Calculations on orthorhombic intermetallic LaY₂Mg₃Ir₃ in Amm2, #38 with DFT-r2SCAN yield a real relative permittivity (n² − k²) at 633 nm of -1.2 and an absorptive part ε_2 of the complex permittivity for 633 nm light of 21. Calculations on electrons in CdSiAsP in Cc with r2SCAN with spin–orbit coupling yield a peak thermoelectric power factor per relaxation time at room temperature of 13 ×10¹⁰ W/(m K² s), a peak thermoelectric power factor per relaxation time at 600 K of 45 ×10¹⁰ W/(m K² s) and a peak thermoelectric power factor per relaxation time at 900 K of 81 ×10¹⁰ W/(m K² s). Calculations on rhombohedral copper indium oxide (CuInO₂) in R3̄m, #166 (at the lattice parameters of CuTlO₂) with DFT-PBEsol yield a lowest optical phonon frequency at Γ (imaginary shown as negative) of 118.8 cm-1. Calculations on Be2TeSe in R3m with DFT-HSE06 yield a theoretical minimum direct energy gap of 3.21 eV.